r2SCAN+rVV10 run on W(110) on Ti-ended Ti2AlN(0001) (211 MAX structure) finished: interface separation energy = 6.26 J/m2, interfacial work of adhesion (bounded above by 2γ of the metal) = 6.26 J/m2, wetting angle = 53.2 degrees, interfacial spacing d = 2.33 Å